DFT results

When tetragonal FeIr8 [I4/mmm] is calculated with r2SCAN, the partial DOS of Fe 3d states at EF per eV and Fe atom is 0.50 and the partial DOS of Ir 5d states at EF per eV and Ir atom is 0.86.